Calculated properties

Zn5Te2SSe2 (space group P1) (P1 order with 50% unlike pairs) was studied in r2SCANh (remark: doubtful: it includes the strain energy of another functional's geometry), where its energy relative to the P1 ordering with 67% unlike pairs equals 1.695 meV/atom.